Crystal; Space group; Functional; Result; experiment
TiTeSe; P3m1, no. 156; r²SCAN+rVV10; "energy above hull (E_hull) 0.0 meV/atom; cohesive energy per atom 4.45 eV per atom; total density of states (TDOS) at EF 0.34 per eV per atom; bare electronic specific heat coefficient γ 2.37 mJ/(mol K²); density ρ 5.68 g/cc; ΔHf (incl. SOC) -1.075 eV per atom"; TiTeSe (CdI2 type, P-3m1): density 5.79 g/cm³ (X-ray diffraction)
Zn₂Ir₂Ni₃; C2/m, no. 12; r2SCAN; "energy above hull (E_hull) 69 meV/atom; cohesive energy per atom 4.54 eV per atom; total density of states (TDOS) at EF 0.76 per eV per atom; bare electronic specific heat coefficient γ 12.46 mJ/(mol K²); density ρ 13.2 g/cc; ΔHf (incl. SOC) -0.092 eV per atom"; -
WV₈Nb₃; P3m1, no. 156; r2SCAN; "energy above hull (E_hull) 7 meV/atom; cohesive energy per atom 5.45 eV per atom; total density of states (TDOS) at EF 0.61 per eV per atom; bare electronic specific heat coefficient γ 17.3 mJ/(mol K²); density ρ 8.13 g/cc; ΔHf (incl. SOC) -0.062 eV per atom"; -
Pu₂GaBa₃O₉; P-3m1, no. 164; r2SCAN; "energy above hull (E_hull) 29 meV/atom; cohesive energy per atom 5.76 eV per atom; total density of states (TDOS) at EF 0.21 per eV per atom; bare electronic specific heat coefficient γ 7.3 mJ/(mol K²); density ρ 8.16 g/cc; ΔHf (incl. SOC) -3.066 eV per atom"; -
Rh₄ScY₂Ge₃; P-4m2, no. 115; r2SCAN; "energy above hull (E_hull) 49 meV/atom; cohesive energy per atom 5.54 eV per atom; total density of states (TDOS) at EF 0.50 per eV per atom; bare electronic specific heat coefficient γ 11.8 mJ/(mol K²); density ρ 7.83 g/cc"; -
PtZr₃S; Cmcm, no. 63; r2SCAN; "energy above hull (E_hull) 0.0 meV/atom; cohesive energy per atom 6.38 eV per atom; total density of states (TDOS) at EF 0.73 per eV per atom; bare electronic specific heat coefficient γ 8.55 mJ/(mol K²); density ρ 8.40 g/cc; ΔHf (incl. SOC) -1.242 eV per atom"; -
FeCo; C2/m; r2SCAN; "energy above hull (E_hull) 71 meV/atom; cohesive energy per atom 4.84 eV per atom; total density of states (TDOS) at EF 0.49 per eV per atom; bare electronic specific heat coefficient γ 2.32 mJ/(mol K²); density ρ 8.38 g/cc"; FeCo (phase not stated): density 8.3 g/cm³ (Permendur, nominal 50% Co)
Pt₂Y₂Ca; P4/mbm, no. 127; r2SCAN; "energy above hull (E_hull) 40 meV/atom; cohesive energy per atom 5.39 eV per atom; total density of states (TDOS) at EF 0.79 per eV per atom; bare electronic specific heat coefficient γ 9.35 mJ/(mol K²); density ρ 8.46 g/cc; ΔHf (incl. SOC) -1.030 eV per atom"; -
InCoLa; C2/m, no. 12; r2SCAN; "energy above hull (E_hull) 111 meV/atom; cohesive energy per atom 4.01 eV per atom; total density of states (TDOS) at EF 0.50 per eV per atom; bare electronic specific heat coefficient γ 3.54 mJ/(mol K²); density ρ 7.67 g/cc"; -
Ni5GaSb; P4/mmm; r2SCAN; "energy above hull (E_hull) 47 meV/atom; cohesive energy per atom 4.28 eV per atom; total density of states (TDOS) at EF 0.34 per eV per atom; bare electronic specific heat coefficient γ 5.67 mJ/(mol K²); density ρ 8.90 g/cc; ΔHf (incl. SOC) -0.184 eV per atom"; -
Al₂Fr₂Sb₃; C2/m, no. 12; r²SCAN+rVV10; "energy above hull (E_hull) 31 meV/atom; total density of states (TDOS) at EF 0.22 per eV per atom; bare electronic specific heat coefficient γ 3.64 mJ/(mol K²); density ρ 5.50 g/cc; ΔHf (incl. SOC) -0.380 eV per atom"; -
Fe₂₁Mo₂B₆; Fm-3m, no. 225; r2SCAN; "energy above hull (E_hull) 64 meV/atom; cohesive energy per atom 5.16 eV per atom; total density of states (TDOS) at EF 0.43 per eV per atom; bare electronic specific heat coefficient γ 29.3 mJ/(mol K²); density ρ 7.84 g/cc"; -
InPtLu; P-62m, no. 189; r2SCAN; "energy above hull (E_hull) 0.0 meV/atom; cohesive energy per atom 5.22 eV per atom; total density of states (TDOS) at EF 0.67 per eV per atom; bare electronic specific heat coefficient γ 4.77 mJ/(mol K²); density ρ 12.93 g/cc; ΔHf (incl. SOC) -1.076 eV per atom"; -
TiTaS3; P21/m; r2SCAN; "energy above hull (E_hull) 106 meV/atom; cohesive energy per atom 5.68 eV per atom; total density of states (TDOS) at EF 0.40 per eV per atom; bare electronic specific heat coefficient γ 4.75 mJ/(mol K²); density ρ 6.09 g/cc; ΔHf (incl. SOC) -1.378 eV per atom"; -
MnTeS; R-3m, no. 166; r²SCAN+rVV10; "energy above hull (E_hull) 165 meV/atom; cohesive energy per atom 3.58 eV per atom; total density of states (TDOS) at EF 0.30 per eV per atom; bare electronic specific heat coefficient γ 2.13 mJ/(mol K²); density ρ 5.39 g/cc; ΔHf (incl. SOC) -0.570 eV per atom"; -
AlCu₅; Cmmm, no. 65; r2SCAN; "energy above hull (E_hull) 9 meV/atom; cohesive energy per atom 3.97 eV per atom; total density of states (TDOS) at EF 0.29 per eV per atom; bare electronic specific heat coefficient γ 4.08 mJ/(mol K²); density ρ 8.04 g/cc"; -
RhNi₂Cr; Pmm2, no. 25; r2SCAN; "energy above hull (E_hull) 71 meV/atom; cohesive energy per atom 4.56 eV per atom; total density of states (TDOS) at EF 0.98 per eV per atom; bare electronic specific heat coefficient γ 9.28 mJ/(mol K²); density ρ 9.50 g/cc"; -
ZrScS₂; R3m, no. 160; r2SCAN; "energy above hull (E_hull) 104 meV/atom; cohesive energy per atom 5.79 eV per atom; total density of states (TDOS) at EF 0.69 per eV per atom; bare electronic specific heat coefficient γ 6.52 mJ/(mol K²); density ρ 4.67 g/cc"; -
ScZnSn; P63/mmc; r2SCAN; "energy above hull (E_hull) 52 meV/atom; cohesive energy per atom 3.38 eV per atom; total density of states (TDOS) at EF 0.44 per eV per atom; bare electronic specific heat coefficient γ 3.12 mJ/(mol K²); density ρ 6.40 g/cc; ΔHf (incl. SOC) -0.456 eV per atom"; -
CoW₃B₃; Cmcm, no. 63; r2SCAN; "energy above hull (E_hull) 0.0 meV/atom; cohesive energy per atom 7.17 eV per atom; total density of states (TDOS) at EF 0.38 per eV per atom; bare electronic specific heat coefficient γ 6.30 mJ/(mol K²); density ρ 14.94 g/cc; ΔHf (incl. SOC) -0.409 eV per atom"; -
Co₂Y₅Sb; Fmmm, no. 69; r2SCAN; "energy above hull (E_hull) 39 meV/atom; cohesive energy per atom 4.47 eV per atom; total density of states (TDOS) at EF 0.51 per eV per atom; bare electronic specific heat coefficient γ 9.68 mJ/(mol K²); density ρ 5.72 g/cc; ΔHf (incl. SOC) -0.397 eV per atom"; -
Np₃Se₄; I-43d, no. 220; r2SCAN; "energy above hull (E_hull) 16 meV/atom; cohesive energy per atom 5.22 eV per atom; total density of states (TDOS) at EF 0.45 per eV per atom; bare electronic specific heat coefficient γ 7.49 mJ/(mol K²); density ρ 9.72 g/cc; ΔHf (incl. SOC) -1.804 eV per atom"; -
MgRhGa2; P21/c; r2SCAN; "energy above hull (E_hull) 0.0 meV/atom; cohesive energy per atom 3.78 eV per atom; total density of states (TDOS) at EF 0.23 per eV per atom; bare electronic specific heat coefficient γ 2.12 mJ/(mol K²); density ρ 6.81 g/cc"; -
Ga₃InAu₄Ca₂; P-4m2, no. 115; r2SCAN; "energy above hull (E_hull) 8 meV/atom; cohesive energy per atom 3.47 eV per atom; total density of states (TDOS) at EF 0.40 per eV per atom; bare electronic specific heat coefficient γ 9.3 mJ/(mol K²); density ρ 9.39 g/cc; ΔHf (incl. SOC) -0.613 eV per atom"; -